Computed values

At the DFT (PBE) level, Al3PAs2 [I-4m2] shows a hole eff. mass (directional harmonic avg.) of 0.275 m_0. At the DFT (r2SCAN) level, NaSrSb [P-62m] shows an atomic volume of 31.9 Å3/atom.